At the r²SCAN level, Au4Cu4Ga (#139) shows a volume-normalised absorption cross-section of a small spherical particle in water over 400–700 nm of 27 μm²/μm³ and a volume-normalised absorption cross-section of a small spherical particle in water over 700–1350 nm of 1.3 μm²/μm³.

At the r²SCAN level, HfNbNi6 (#187) shows a volume-normalised absorption cross-section of a small spherical particle in water over 400–700 nm of 9.4 μm²/μm³ and a volume-normalised absorption cross-section of a small spherical particle in water over 700–1350 nm of 2.4 μm²/μm³.

At the r²SCAN level, P6Sc5Y (#12) shows a volume-normalised absorption cross-section of a small spherical particle in water over 400–700 nm of 13 μm²/μm³ and a volume-normalised absorption cross-section of a small spherical particle in water over 700–1350 nm of 4.0 μm²/μm³.

According to r²SCAN, Al2La2Y (#127) has a volume-normalised absorption cross-section of a small spherical particle in water over 400–700 nm of 24 μm²/μm³ and a volume-normalised absorption cross-section of a small spherical particle in water over 700–1350 nm of 6.4 μm²/μm³.

According to r²SCAN, Co4PtSc5 (#123) has a volume-normalised absorption cross-section of a small spherical particle in water over 400–700 nm of 13 μm²/μm³ and a volume-normalised absorption cross-section of a small spherical particle in water over 700–1350 nm of 7.8 μm²/μm³.

At the r²SCAN level, MoSi (P4/nmm) shows a volume-normalised absorption cross-section of a small spherical particle in water over 400–700 nm of 9.9 μm²/μm³ and a volume-normalised absorption cross-section of a small spherical particle in water over 700–1350 nm of 4.0 μm²/μm³.

According to r²SCAN, IrNbZn2 (#59) has a volume-normalised absorption cross-section of a small spherical particle in water over 400–700 nm of 12 μm²/μm³ and a volume-normalised absorption cross-section of a small spherical particle in water over 700–1350 nm of 3.4 μm²/μm³.

At the r²SCAN level, Au2GaInY (#129) shows a volume-normalised absorption cross-section of a small spherical particle in water over 400–700 nm of 19 μm²/μm³ and a volume-normalised absorption cross-section of a small spherical particle in water over 700–1350 nm of 6.5 μm²/μm³.

According to r²SCAN, CaPd12 (P6/mmm) has a volume-normalised absorption cross-section of a small spherical particle in water over 400–700 nm of 17 μm²/μm³ and a volume-normalised absorption cross-section of a small spherical particle in water over 700–1350 nm of 4.2 μm²/μm³.

At the r²SCAN level, AgMg3Pt2Y3 (#189) shows a volume-normalised absorption cross-section of a small spherical particle in water over 400–700 nm of 23 μm²/μm³ and a volume-normalised absorption cross-section of a small spherical particle in water over 700–1350 nm of 6.5 μm²/μm³.

At the r²SCAN level, AuIrMg2 (#123) shows a volume-normalised absorption cross-section of a small spherical particle in water over 400–700 nm of 18 μm²/μm³ and a volume-normalised absorption cross-section of a small spherical particle in water over 700–1350 nm of 3.1 μm²/μm³.

At the r²SCAN level, Pd2RhSn3Y3 (#189) shows a volume-normalised absorption cross-section of a small spherical particle in water over 400–700 nm of 12 μm²/μm³ and a volume-normalised absorption cross-section of a small spherical particle in water over 700–1350 nm of 3.9 μm²/μm³.

At the r²SCAN level, LaMg3Rh (#11) shows a volume-normalised absorption cross-section of a small spherical particle in water over 400–700 nm of 20 μm²/μm³ and a volume-normalised absorption cross-section of a small spherical particle in water over 700–1350 nm of 4.4 μm²/μm³.

According to r²SCAN, Ag3Mg2Sr (#63) has a volume-normalised absorption cross-section of a small spherical particle in water over 400–700 nm of 26 μm²/μm³ and a volume-normalised absorption cross-section of a small spherical particle in water over 700–1350 nm of 2.9 μm²/μm³.

According to r2SCAN+rVV10, Y2BiAs (R-3m) has a volume-normalised absorption cross-section of a small spherical particle in water over 400–700 nm of 10 μm²/μm³ and a volume-normalised absorption cross-section of a small spherical particle in water over 700–1350 nm of 5.4 μm²/μm³.

At the r²SCAN level, Ba3Pt2In3 (Cmcm) shows a volume-normalised absorption cross-section of a small spherical particle in water over 400–700 nm of 24 μm²/μm³ and a volume-normalised absorption cross-section of a small spherical particle in water over 700–1350 nm of 7.8 μm²/μm³.

According to r²SCAN, AlC2InNb4 (#187) has a volume-normalised absorption cross-section of a small spherical particle in water over 400–700 nm of 11 μm²/μm³ and a volume-normalised absorption cross-section of a small spherical particle in water over 700–1350 nm of 5.8 μm²/μm³.

At the r²SCAN level, Ca2RhGa2 (C2/m) shows a volume-normalised absorption cross-section of a small spherical particle in water over 400–700 nm of 25 μm²/μm³ and a volume-normalised absorption cross-section of a small spherical particle in water over 700–1350 nm of 6.1 μm²/μm³.

According to r2SCAN+rVV10, PSe2Sn3 (#139) has a volume-normalised absorption cross-section of a small spherical particle in water over 400–700 nm of 8.9 μm²/μm³ and a volume-normalised absorption cross-section of a small spherical particle in water over 700–1350 nm of 3.6 μm²/μm³.

At the r²SCAN level, BiGaIn4 (#123) shows a volume-normalised absorption cross-section of a small spherical particle in water over 400–700 nm of 5.5 μm²/μm³ and a volume-normalised absorption cross-section of a small spherical particle in water over 700–1350 nm of 1.1 μm²/μm³.

At the r²SCAN level, AsC2GeHf4 (#187) shows a volume-normalised absorption cross-section of a small spherical particle in water over 400–700 nm of 16 μm²/μm³ and a volume-normalised absorption cross-section of a small spherical particle in water over 700–1350 nm of 5.0 μm²/μm³.

At the r²SCAN level, MoRh2Zn2 (#65) shows a volume-normalised absorption cross-section of a small spherical particle in water over 400–700 nm of 9.9 μm²/μm³ and a volume-normalised absorption cross-section of a small spherical particle in water over 700–1350 nm of 3.4 μm²/μm³.

At the r²SCAN level, Ga2InRh (#63) shows a volume-normalised absorption cross-section of a small spherical particle in water over 400–700 nm of 11 μm²/μm³ and a volume-normalised absorption cross-section of a small spherical particle in water over 700–1350 nm of 4.5 μm²/μm³.

According to r²SCAN, YFe3Co2 (P6/mmm) has a volume-normalised absorption cross-section of a small spherical particle in water over 400–700 nm of 14 μm²/μm³ and a volume-normalised absorption cross-section of a small spherical particle in water over 700–1350 nm of 5.3 μm²/μm³.

According to r²SCAN, palladseite (Pd17Se15) has a volume-normalised absorption cross-section of a small spherical particle in water over 400–700 nm of 17 μm²/μm³ and a volume-normalised absorption cross-section of a small spherical particle in water over 700–1350 nm of 6.9 μm²/μm³.

At the r²SCAN level, CuMgNiZr (#216) shows a volume-normalised absorption cross-section of a small spherical particle in water over 400–700 nm of 17 μm²/μm³ and a volume-normalised absorption cross-section of a small spherical particle in water over 700–1350 nm of 8.7 μm²/μm³.

According to r²SCAN, AgSn (Cmcm) has a volume-normalised absorption cross-section of a small spherical particle in water over 400–700 nm of 11 μm²/μm³ and a volume-normalised absorption cross-section of a small spherical particle in water over 700–1350 nm of 2.4 μm²/μm³.

According to r²SCAN, Y2PdPt (Pmc21) has a volume-normalised absorption cross-section of a small spherical particle in water over 400–700 nm of 19 μm²/μm³ and a volume-normalised absorption cross-section of a small spherical particle in water over 700–1350 nm of 6.8 μm²/μm³.

According to r²SCAN, PdPtSi2Y (#129) has a volume-normalised absorption cross-section of a small spherical particle in water over 400–700 nm of 22 μm²/μm³ and a volume-normalised absorption cross-section of a small spherical particle in water over 700–1350 nm of 7.1 μm²/μm³.

According to r²SCAN, Ca3AgAu3 (Imm2) has a volume-normalised absorption cross-section of a small spherical particle in water over 400–700 nm of 33 μm²/μm³ and a volume-normalised absorption cross-section of a small spherical particle in water over 700–1350 nm of 7.5 μm²/μm³.

At the r²SCAN level, CoFe2Sn (#216) shows a volume-normalised absorption cross-section of a small spherical particle in water over 400–700 nm of 20 μm²/μm³ and a volume-normalised absorption cross-section of a small spherical particle in water over 700–1350 nm of 6.3 μm²/μm³.

According to r²SCAN, AlPt4Sc2Si (#38) has a volume-normalised absorption cross-section of a small spherical particle in water over 400–700 nm of 12 μm²/μm³ and a volume-normalised absorption cross-section of a small spherical particle in water over 700–1350 nm of 5.1 μm²/μm³.